compound & symmetry & method & distance to the next valence band [eV] \\
\hline
B$_{36}$CMg$_3$Si$_9$ & R3m & r2SCAN & 0.22 \\